[DFT-PBEsol] LaCe2Fe3Ge9 [Fmm2]: conventional cell volume (Z = 4) = 1067 Å³
[DFT-PBEsol] Pd4SiGe [Imma]: conventional cell volume (24 atoms) = 353.7 Å³
[DFT (r2SCAN)] hexagonal Na3Sb [P63/mmc]: conventional cell volume (8 atoms) = 232.2 Å³
[PET-OMAD-S (machine-learned potential)] Nb4C4N [Cm]: conventional cell volume (18 atoms) = 209.7 Å³
[DFT-PBEsol] Pd2CuAs [Fm-3m]: conventional cell volume (16 atoms) = 224.7 Å³, volume per atom = 14.04 Å³
[DFT (r2SCAN)] YAu4Si2 [Cmmm]: conventional cell volume = 255.2 Å³, number of formula units Z = 2, volume per atom = 18.23 Å³
[DFT (r2SCAN)] Zr3Os3Si2B [P-62m]: conventional cell volume = 135.2 Å³, number of formula units Z = 1, volume per atom = 15.02 Å³
[r2SCANh] PbMg11Zn24O36 [Fmm2]: conventional cell volume = 3433 Å³, number of atoms in the cell = 288, volume per atom = 11.92 Å³
[PET-OMat-S+D3(BJ) (machine-learned potential)] P2S3 [Pnma]: conventional cell volume = 392.8 Å³, number of formula units Z = 4, volume per atom = 19.64 Å³
[r2SCAN0] NaCa7(O2)8 [P1]: conventional cell volume (24 atoms) = 297.1 Å³, volume per atom = 12.38 Å³
[DFT (r2SCAN)] Nd2SnI2 [R-3m]: conventional cell volume (hexagonal axes) = 591.9 Å³, number of atoms in the cell = 15
[hybrid DFT (HSE06)] BaW2O7 [P-6m2]: conventional cell volume (10 atoms) = 301.3 Å³
[DFT-PBEsol] GeSi3O8 [Cmmm]: conventional cell volume = 197.8 Å³, number of formula units Z = 2
[DFT-PBEsol] CdGaAsO [R3m]: conventional cell volume (hexagonal axes) = 232.0 Å³, number of formula units Z = 3
[DFT (r2SCAN)] GaAl2 [R-3m]: conventional cell volume (hexagonal axes) = 298.6 Å³, number of formula units Z = 6
[DFT (r2SCAN)] InGaAl4As6 [P3m1]: conventional cell volume (Z = 1) = 284.9 Å³
[MACE-MPA-0 (machine-learned potential)] CoAu3Cu2Sn6 [P-3m1]: conventional cell volume = 253.6 Å³, number of formula units Z = 1
[DFT (r2SCAN)] RhO2H [P212121]: conventional cell volume (Z = 4) = 130.9 Å³
[PET-OMAD-S (machine-learned potential)] Pb2ScNbO6 [P4/mmm]: conventional cell volume (Z = 1) = 133.1 Å³, volume per atom = 13.31 Å³
[r2SCAN+SOC] SrZnCdGeSi [C2]: conventional cell volume (10 atoms) = 214.5 Å³
[DFT (r2SCAN)] Zr4Pd2In5 [P2/m]: conventional cell volume (11 atoms) = 232.1 Å³, volume per atom = 21.10 Å³
[PET-OMAD-S (machine-learned potential)] Ge6S5Se [P-3m1]: conventional cell volume = 233.1 Å³, number of atoms in the cell = 12
[MS2] antifluorite Li2Te [Fm-3m]: conventional cell volume = 269.3 Å³, number of atoms in the cell = 12, volume per atom = 22.44 Å³
[DFT-PBEsol] Ba2SrZnS4 [P2/m]: conventional cell volume (Z = 1) = 211.4 Å³, volume per atom = 26.42 Å³